* Al3BC3 (space group P63/mmc), (10-10) surface: the study of adsorption in HSE06+D4 (starting from r2SCAN's structures) HSE06-D4 E_ad of H -0.06 eV
* Ba1 Sb2 Sr2 (space group P-3m1, no. 164): r2SCAN+rVV10 ΔH_f -1.26 eV/atom
* Ag1 Ba1 Sb2 (space group P4/nmm, no. 129): r2SCAN+rVV10 ρ × λ (worst axis) 142 ×10⁻¹⁶ Ω m²
* Si3 Y5 (space group P63/mcm, no. 193), point defect Ti_Y (15-fold site), substitution level 1/20: DFT-HSE06 (remark: doubtful: it includes the strain energy of another functional's geometry) substitution energy 1.51 eV
* Ga1 Mg3 Sr2 (space group R-3m, no. 166): DFT-r2SCAN DOS at E_F 0.64 per eV per atom
* Ge1 Mo1 Si3 W1 (space group Amm2, no. 38): DFT-r2SCAN unit cell dimension a 4.579 Å, length of lattice vector b 4.576 Å, cell parameter along the c axis 7.901 Å, crystallographic density D_x 8.761 g/cc, mean distance to the closest neighbouring atom 2.601 Å
* A15 Cr3Ge, Ru at infinite dilution: DFT-r2SCAN (remark: it replaces Cr; with a chemical potential of 0.0 eV for the replaced atom) dissolution energy from the elemental solute -0.27 eV
* C3 Fe1 Y3 (space group Cmcm, no. 63): DFT-r2SCAN mean Bader basin volume V_Bader of Y 15.0 Å3, mean Bader basin volume V_Bader of Fe 15.2 Å3, mean Bader basin volume V_Bader of C 17.0 Å3
* Al2 Mn3 Si1 (space group Cmmm, no. 65): DFT-PBEsol (remark: without LO-TO splitting) top zone-centre optical mode 378 1/cm
* Ge1 O6 Ti2 (space group Ibam, no. 72), p-type conduction: r2SCAN + spin-orbit coupling (remark: The holes are so heavy that they may hop rather than move in bands, which the calculation assumes) Seebeck coefficient α for a doping density of 1e+18/cm³ at 600 K 820 μV/K, Seebeck coefficient α for a doping density of 1e+19/cm³ at 600 K 621 μV/K, Seebeck coefficient α for a doping density of 1e+20/cm³ at 600 K 423 μV/K, Seebeck coefficient α for a doping density of 1e+21/cm³ at 600 K 226 μV/K
* Er5 Si3 (space group P63/mcm, no. 193): DFT-r2SCAN (remark: 4f moments left out) net magnetic moment μ 0.00 μB per atom
* O8 Sr2 Zr3 (space group C2/m, no. 12): DFT-HSE06 calculated minimum direct band gap 5.69 eV, bandgap calculated with spin–orbit coupling (SOC) 5.51 eV
* Hf1 Si1 Ta1 (space group Fmmm, no. 69): DFT-PBEsol calculated energy gap 0.00 eV
* O22 P6 V5 (space group P21/c, no. 14): DFT-HSE06 calculated single-spin-channel band gap 3.22 eV
* Ca1 F6 Rh1 (space group R-3, no. 148): PBEsol+U total (electronic + ionic) dielectric constant 5.6
* Sc6GeTe3Se2 (space group C2/m): DFT-r2SCAN ΔH_f -1.47 eV/atom
* Cu1 Sb1 (space group P63/mmc, no. 194): Ziman's formula (on r2SCAN's electron-phonon coupling, with PBEsol's spin-orbit correction) phonon-limited TCR at room temperature (r2SCAN, including any SOC correction) 0.345 % per K
* B-Ta2O5, point defect Cr_Ta: r2SCAN with HSE06 band edges number of unpaired spins in charge state +1 0.00, number of unpaired spins in charge state 0 1, number of unpaired spins in charge state -1 2, number of unpaired spins in charge state -2 3
* Sc4TiIn3 (space group I4/mmm): DFT-r2SCAN 3d-projected local density of states at the Fermi level per eV per scandium atom 0.74, 3d-projected local density of states at the Fermi level per eV per titanium atom 0.31, 5s-projected local density of states at the Fermi level per eV per indium atom 0.009, 5p-projected local density of states at the Fermi level per eV per indium atom 0.17
* Co1 N1 Ni2 Pd1 (space group P4/mmm, no. 123): DFT-r2SCAN ε″ (interband, 0.5 eV) 62, ε″ (interband, 0.75 eV) 41, ε″ (interband, 1 eV) 29, ε″ (interband, 1.25 eV) 25, ε″ (interband, 1.5 eV) 26, ε″ (interband, 2 eV) 16
* In1 Se2 Tl1 (space group I4/mcm, no. 140): HSE06+D3 ΔH_f -0.62 eV/atom
* Mg8Pt4B (space group Fd-3m): DFT-r2SCAN bandgap calculated with spin–orbit coupling (SOC) 0.00 eV
* Cd1 Mg1 Se1 Te1 (space group R3m, no. 160): r2SCAN+rVV10 bulk modulus 45 GPa
* Ca3 Ga9 Ni2 (space group Immm, no. 71): DFT-r2SCAN ε″ (interband, 0.5 eV) 41, ε″ (interband, 0.75 eV) 47, ε″ (interband, 1 eV) 52, ε″ (interband, 1.25 eV) 40, ε″ (interband, 1.5 eV) 30, ε″ (interband, 2 eV) 21